## Pt₃Ga/6H-SiC(0001)
r2SCAN results
specific interfacial energy: 0.35 J m⁻²